Simulation summary

Cd4HgS4Se (space group Imm2), (010) surface, 6.3 Å film | HISS | surface electron affinity: 3.9 eV
BaH4O2Br2 (space group C2/c), (001) surface, film thickness 3.8 Å | r2SCAN+D3(BJ)-ATM | surface electron affinity: 1.6 eV
Ca3AsBr3 (space group Pm-3m), (310) surface, top layer CaAs (out of CaAsBr), then a half layer of Ca2Br2, CaAs (out of CaAsBr) and Ca2Br2, from the bulk band edges | r2SCAN+rVV10 | surface electron affinity: 2.8 eV
Pb2PdBr6 (space group P21/c), (111) surface, ending in Br over Br and Br, from the bulk band edges | r2SCAN+rVV10 | surface electron affinity: 5.3 eV
lanthanum iron borate (space group R32), (11-23) surface, top layer O, then a half layer of O, La (out of LaO), a half layer of B, a half layer of O, O, BO, a half layer of Fe, O (out of 3 O) and O, from the bulk band edges | r2SCAN+U | surface electron affinity: 3.9 eV
double perovskite Ca2AlTaO6, (010) surface, top layer a half layer of O, then a half layer of O, Ca, O, AlTa, O, Ca and 2 O, from the bulk band edges | HSE06 hybrid DFT | surface electron affinity: 2.7 eV
BiI3-type ferric chloride, (10-14) surface, top layer FeCl2, then Cl, from the bulk band edges | r2SCAN+U+rVV10 | surface electron affinity: 6.3 eV
WMoS4 (space group P-6m2), (0001) surface, top layer S, then Mo, from the bulk band edges | HSE06 hybrid DFT | surface electron affinity: 4.2 eV
W2Mo3Se10, 2D sheet | r2SCAN meta-GGA | electron affinity: 3.9 eV
Al2GeSe (space group I-42d), (110) surface, film thickness 10.1 Å | SOGGA | surface electron affinity: 4.5 eV
C16H14N2O4Pb (space group C2/c), (010) surface, top layer 2 O, then 2 H, from the bulk band edges | r2SCAN+rVV10 | surface electron affinity: 4.0 eV
brannerite-type magnesium metavanadate, (20-1) surface, top layer O, then V, from the bulk band edges | r2SCAN meta-GGA | surface electron affinity: 6.5 eV
SrSi2O5 (space group Cmce), (001) surface, ending in Sr over 2 O, from the bulk band edges | r2SCAN meta-GGA | surface electron affinity: -0.1 eV
RbNbO3 (space group P-1), (001) surface, ending in half a plane of Rb over Rb and O, from the bulk band edges | r2SCAN meta-GGA | surface electron affinity: 0.4 eV
beta-zinc metaphosphate, (100) surface, top layer a half layer of O, then O and 2 P, from the bulk band edges | HSE06 hybrid DFT | surface electron affinity: 4.6 eV
cesium hexafluorocobaltate(IV) (space group Fm-3m), (111) surface, top layer Cs, then 3 F, from the bulk band edges | r2SCAN+U | surface electron affinity: 5.2 eV
omeiite (OsAs2) (space group Pnnm), (010) surface, top layer As, then Os, from the bulk band edges | HSE06 hybrid DFT | surface electron affinity: 4.6 eV
Ag2BeSiSe4 (space group I-4), (001) surface, ending in half a plane of AgBe over 2 Se, from the bulk band edges | r2SCAN meta-GGA | surface electron affinity: 4.3 eV
In2SeS (space group Imm2), sheet, 1 layer | r2SCAN+D3(BJ) | surface electron affinity: 4.3 eV
Hg2Zn3Se3Te2 (space group R3m), (11-20) surface, 6.3 Å film | HSE12 | surface electron affinity: 3.7 eV
Tutton salt Rb2Mn(SO4)2·6H2O, (10-2) surface, top layer H, then H and H, from the bulk band edges | HSE06 hybrid DFT | surface electron affinity: 0.5 eV
Ag2InAlTe4 (space group I-4), (001) surface, ending in half a plane of AgIn over 2 Te, from the bulk band edges | r2SCAN+rVV10 | surface electron affinity: 4.5 eV
BaCoOS (space group Cmcm), (100) surface, ending in BaCoOS over BaCoOS, from the bulk band edges | HSE06 hybrid DFT | surface electron affinity: 1.8 eV
scandium aluminate perovskite, (001) surface, top layer O, then 2 O and Sc, from the bulk band edges | r2SCAN meta-GGA | surface electron affinity: 1.5 eV
alpha-Ca(BH4)2 (space group Fddd), (011) surface, ending in H over B, 3 H and Ca, from the bulk band edges | r2SCAN meta-GGA | surface electron affinity: 3.0 eV
Mg5ZnO6 (space group C2/m), (131) surface, top layer Mg5ZnO6, then Mg5ZnO6, from the bulk band edges | r2SCAN meta-GGA | surface electron affinity: 0.7 eV
AgSiF5 (space group C2/c), (110) surface, top layer Ag, then F, from the bulk band edges | r2SCAN meta-GGA | surface electron affinity: 3.8 eV
Ga5P3Sb2 (space group Imm2), (100) surface, film thickness 8.1 Å | MS-B86bl | surface electron affinity: 3.8 eV
Cu3POSe3 (space group Cm), (001) surface, ending in half a plane of Cu over Se, from the bulk band edges | HSE06 hybrid DFT | surface electron affinity: 3.7 eV
CuAuSeS3 (space group P2_1/m), (10-1) surface, top layer Se, then 2 S, from the bulk band edges | r2SCAN meta-GGA | surface electron affinity: 5.1 eV
barium hexafluoroplatinate (space group R-3m), (01-12) surface, top layer F, then 2 F, from the bulk band edges | r2SCAN meta-GGA | surface electron affinity: 5.0 eV
MgMnGa4Se8 (space group P-4), (102) surface, top layer MnGa2Se3, then Se, from the bulk band edges | HSE06 hybrid DFT | surface electron affinity: 3.9 eV